Within RPBE, CuPt-ordered InGaSb2 (R3m) is found to have a cell volume V (hexagonal axes) of 413.5 Å³, a number of formula units Z of 3 and a volume per atom of 34.46 Å³. beta-gallium(III) nitride was studied in SevenNet-0 (machine-learned potential), where its unit cell volume equals 93.93 Å³, its number of atoms in the cell equals 8 and its volume per atom equals 11.74 Å³. trigonal HfReS3Se (P3m1) was studied in PBE+D3(BJ), where its volume of the conventional unit cell equals 119.6 Å³ and its number of formula units Z equals 1. Within DFT-PBE, monoclinic AgHgF7 (C2/c) is found to have a cell volume V (36 atoms) of 752.4 Å³. CsUHfTe5 (Pmma) was studied in DFT-r2SCAN, where its volume of the unit cell (Z = 2) equals 581.8 Å³ and its volume per atom equals 36.36 Å³. Within DFT-r2SCAN, trigonal Ti2V2BeC4 (P3m1) is found to have a conventional cell volume (Z = 1) of 81.81 Å³ and a volume per atom of 9.090 Å³. cubic Ca3GeAs (Pm-3m) was studied in SevenNet-0 (machine-learned potential), where its volume of the conventional unit cell equals 168.1 Å³ and its number of atoms in the cell equals 5. Within DFT-r2SCAN, monoclinic Rb3Dy2HoO6 (C2/m) is found to have a unit cell volume of 407.0 Å³ and a number of atoms in the cell of 24. tetragonal TaTiRu2 (P4/mmm) was studied in DFT-r2SCAN, where its cell volume V (4 atoms) equals 60.54 Å³. cubic AlIn3P4 (P-43m) was studied in DFT-PBEsol, where its unit-cell volume equals 192.1 Å³ and its number of formula units Z equals 1. Within PET-OMat-S (machine-learned potential), La2Ru2GaSi (P4mm) is found to have a unit cell volume of 134.2 Å³ and a number of atoms in the cell of 6. orthorhombic molybdenum tribromide (Fddd) was studied in r²SCAN+U+rVV10, where its volume of the conventional unit cell (64 atoms) equals 1859 Å³.